Simulation summary

[TPSSh] chalcopyrite zinc tin antimonide, substitutional Pb on the Zn site, 1 out of 10: largest on-site spin moment = 0.000 μB
[LDA] SrCuCl4 [I4/mcm]: largest on-site spin moment = 0.325 μB
[r²SCAN+SOC] B2 Fe1 In1 O6 [R-3, #148] (remark: not the ground state): largest on-site spin moment = 4.190 μB, largest magnitude of the atomic orbital moment μ_L = 0.013 μB
[HISS] americium dibromide [P21/c, #14]: largest on-site spin moment = 6.646 μB
[r²SCAN+SOC] CsCl-type cobalt monosilicide [Pm-3m, #221], uniaxially strained by +1.6% along [001]: largest on-site spin moment = 0.933 μB, largest magnitude of the atomic orbital moment μ_L = 0.016 μB
[vdW-DF-cx] Ba3 Ir1 O6 [C2/m, #12]: largest on-site spin moment = 1.437 μB
[optB86b-vdW+U] C10H24N2NiO6 [C2], at 2 GPa: largest on-site spin moment = 1.794 μB
[GGA-PBEsol] K2PtBr4 [P4/mmm], Te substituting for Br, 1 in 16 (remark: doubtful: the result may have an error that comes from the set-up or the analysis): largest on-site spin moment = 0.303 μB
[GGA-PBEsol] LiMnBiO [Pmma]: largest on-site spin moment = 2.969 μB
[DD-RSH-CAM] gadolinium pyrosilicate [C2/m, #12], (100) biaxial strain, ε_∥ = +1.5%, ε_⊥ = 0: largest on-site spin moment = 6.986 μB
[AM05] Cr1 La1 S3(010) [Pnma, #62], film 7.5 angstroms in thickness: largest on-site spin moment = 2.981 μB
[LDA] Ce1 H1 Se1 [P63/mmc, #194]: largest on-site spin moment = 0.881 μB
[LDA+U] Cu1 F8 Sr2 [C2/m, #12]: largest on-site spin moment = 0.551 μB
[optB86b-vdW] Mg2 Mo1 O8 Sc2 W1 [C2/m, #12], uniaxially strained by +1.5% along [010] (remark: not the ground state): largest on-site spin moment = 1.633 μB
[rVV10] CdI2-type vanadium diiodide [P-3m1, #164], ε = +3% along [1-100], all other strain components zero: largest on-site spin moment = 2.787 μB, strain energy per atom = 5.314 meV atom⁻¹, uniaxial tensile stress (negative in compression) = 1.722 GPa
[HSE06+D3(BJ)] copper metasilicate [Pmma, #51], (001) biaxial strain, ε_∥ = -2.4%, ε_⊥ = 0 (remark: not the ground state): largest on-site spin moment = 0.748 μB